{"formula": "orthorhombic CaPdIn4", "sg": "Cmcm, orthorhombic", "xc": "GGA-PBEsol", "unit cell volume [Å³]": 553.2, "number of atoms in the cell": 24}
{"formula": "rhombohedral Ca2Pd3As", "sg": "R-3m, rhombohedral", "xc": "r²SCAN", "unit cell volume (hexagonal axes, Z = 3) [Å³]": 337.9}
{"formula": "monoclinic In2P2O7", "sg": "P21/c, monoclinic", "xc": "r²SCAN", "unit cell volume (44 atoms) [Å³]": 645.9, "volume per atom [Å³]": 14.68}
{"formula": "BiGaTiS5", "sg": "P4mm", "xc": "r2SCAN+rVV10", "unit cell volume (Z = 1) [Å³]": 201.0}
{"formula": "trigonal Sn3S5Te", "sg": "P3m1, trigonal", "xc": "r2SCAN+rVV10", "unit cell volume [Å³]": 220.6, "number of atoms in the cell": 9}
{"formula": "tetragonal Ag3PS4", "sg": "I-42m, tetragonal", "xc": "PET-MAD-S 1.6 (machine-learned potential)", "unit cell volume [Å³]": 348.6, "number of formula units Z": 2, "volume per atom [Å³]": 21.79}
{"formula": "hexagonal TaC", "sg": "P63/mmc, hexagonal", "xc": "LDA", "unit cell volume [Å³]": 50.52, "number of atoms in the cell": 4}
{"formula": "MnAuSe4", "sg": "P2/m", "xc": "r²SCAN", "unit cell volume [Å³]": 139.6, "number of formula units Z": 1}
{"formula": "Au2In3Sb2", "sg": "Fmm2", "xc": "PET-OMat-S (machine-learned potential)", "unit cell volume (28 atoms) [Å³]": 679.1, "volume per atom [Å³]": 24.25}
{"formula": "Sn2CO6", "sg": "C222", "xc": "GGA-PBE", "unit cell volume [Å³]": 303.6, "number of formula units Z": 2, "volume per atom [Å³]": 16.87}
{"formula": "orthorhombic VSi2", "sg": "Cmcm, orthorhombic", "xc": "r²SCAN", "unit cell volume (Z = 4) [Å³]": 153.6}
{"formula": "HfNb3N4", "sg": "Pmm2", "xc": "GGA-PBE", "unit cell volume (Z = 1) [Å³]": 87.53}
{"formula": "monoclinic In2AlSb3", "sg": "Pm, monoclinic", "xc": "MACE-MPA-0 (machine-learned potential)", "unit cell volume (12 atoms) [Å³]": 406.4}
{"formula": "orthorhombic Ta3VPt4", "sg": "Fmm2, orthorhombic", "xc": "SevenNet-0 (machine-learned potential)", "unit cell volume [Å³]": 518.2, "number of formula units Z": 4, "volume per atom [Å³]": 16.20}
{"formula": "Ge2TeS2", "sg": "Cc", "xc": "N12", "unit cell volume [Å³]": 711.2, "number of atoms in the cell": 20, "volume per atom [Å³]": 35.56}
{"formula": "cubic Rb2HgF6", "sg": "Fm-3m, cubic", "xc": "GGA-PBEsol", "unit cell volume (36 atoms) [Å³]": 644.5, "volume per atom [Å³]": 17.90}